[DFT-r2SCAN] Ba3MgSb2O9 (space group P-3m1): electron effective mass = 0.27 electron masses
[r2SCAN+rVV10] C8H8O4F2 (space group P-1): electron effective mass = 2.20 electron masses
[r2SCAN+rVV10] C14H10CdN2O5 (space group P2/c): electron effective mass = 7.50 electron masses
[r2SCAN+rVV10] GaInTe3 (space group Cc): electron effective mass = 0.34 electron masses
[DFT-r2SCAN] Zr3Y4O12 (space group P-1): electron effective mass = 1.80 electron masses
[DFT-r2SCAN] TlSbAs2O8 (space group P-3): electron effective mass = 0.87 electron masses
[r2SCAN+rVV10] vacancy-ordered double perovskite TiRb2Br6: electron effective mass = 2.60 electron masses
[HLE16] Sc2Ba2O5 (space group P4/mmm), at 3 GPa: electron effective mass = 0.91 electron masses
[r2SCAN+rVV10] C16H12FeN8 (space group C2/c): electron effective mass = 15.00 electron masses
[DFT-r2SCAN] AuSrTeO6 (space group C2): electron effective mass = 11.00 electron masses
[r2SCAN+rVV10] BaTl2Te2 (space group R-3m): electron effective mass = 0.41 electron masses
[DFT-r2SCAN] V9Sr6O2S22 (space group P-1): electron effective mass = 32.00 electron masses
[DFT-r2SCAN] Na3VO3S (space group R3c): electron effective mass = 7.50 electron masses
[DFT-r2SCAN] HgBiLiF6 (space group P-31c): electron effective mass = 0.89 electron masses
[r2SCAN+rVV10] GaAlSSe2 (space group Cc): electron effective mass = 0.27 electron masses
[r2SCAN+rVV10] GaLaSe2 (space group P21/m): electron effective mass = 0.38 electron masses
[DFT (LDA)] Sr4AsBiO (space group I4mm) (remark: doubtful): electron effective mass = 0.22 electron masses
[DFT-r2SCAN] Cm2GeMoO8 (space group I-4): electron effective mass = 3.90 electron masses
[DFT-r2SCAN] HfTlLiF6 (space group P312): electron effective mass = 0.95 electron masses
[r2SCAN+rVV10] Nb2TlPS10 (space group Pc): electron effective mass = 2.10 electron masses
[DFT-PBEsol] cassiterite (SnO2), +1.5% biaxial strain in the (100) plane: electron effective mass = 0.17 electron masses; vs lab value: unstrained SnO2 (P42/mnm): electron mass = 0.3 m_e (density-of-states)
[r2SCAN+U] Ni2MgO3 (space group Immm): electron effective mass = 2.50 electron masses
[DFT-r2SCAN] LiPdRhF6 (space group P-31c): electron effective mass = 17.00 electron masses
[MS2] SnSc2MgO6 (space group P-3m1): electron effective mass = 0.53 electron masses